Computed values

1. trigonal La3CuAl2O9 (P-3m1): r²SCAN K/G 1.58, longitudinal wave velocity 7.43 km/s, shear wave velocity 4.35 km/s, average sound velocity 4.83 km/s, Θ_D 645 K, minimum lattice contribution to the thermal conductivity 1.8 W/m·K
2. CrPd3Au2 (Cmmm): r²SCAN K/G 3.43, longitudinal wave velocity 4.09 km/s, shear wave velocity 1.87 km/s, average sound velocity 2.11 km/s, Θ_D 251 K, minimum lattice contribution to the thermal conductivity 0.69 W/m·K